Simulation summary

Crystal; Space group; Case; Theory; Result
Co6GaAl5; Cmmm, #65; (0 1 0) slab, t_film = 12.0 Å; r²SCAN; density of electronic states g(E) within roughly 0.2 eV on either side of the Fermi level 0.473 states/eV per atom
La2Mg2In3; Cmcm, #63; -; r²SCAN; "spectral width of the hyperbolic regime 0.00 eV; average interband contribution to Im(ε) in the 800–2500 nm range 27"